DFT results

As2SnTeSe4 [P1]
functional: PBEsol
cell volume (8 atoms): 237.3 Å³
volume per atom: 29.67 Å³

Zn2Hg3CdSe6 [P3m1]
functional: PET-MAD-S 1.6 (machine-learned potential)
cell volume (12 atoms): 326.0 Å³
volume per atom: 27.16 Å³

ZrTa7 [P4/mmm]
functional: MACE-MPA-0 (machine-learned potential)
cell volume: 150.1 Å³
number of atoms in the cell: 8

InP [P4_2/mnm]
functional: r2SCAN+D3(BJ)
cell volume: 214.2 Å³
number of formula units Z: 4

SrCuSi3 [I4mm]
functional: r2SCAN
cell volume: 179.2 Å³
number of atoms in the cell: 10

orthorhombic MgSiN2
functional: LDA
cell volume (16 atoms): 167.7 Å³
volume per atom: 10.48 Å³

Si11C [Cm]
functional: r2SCAN
cell volume: 437.8 Å³
number of formula units Z: 2

LaThN2 [R-3m]
functional: r2SCAN
cell volume (hexagonal axes, 12 atoms): 215.0 Å³
volume per atom: 17.92 Å³